First-principles data

Cmcm CaAg(001) on Pm-3n Cr3Si(110) by r2SCAN+rVV10 → ideal work of separation (W_sep) 2.63 J/m2, d_min (film–substrate) 2.56 Å, contact potential difference -1.00 eV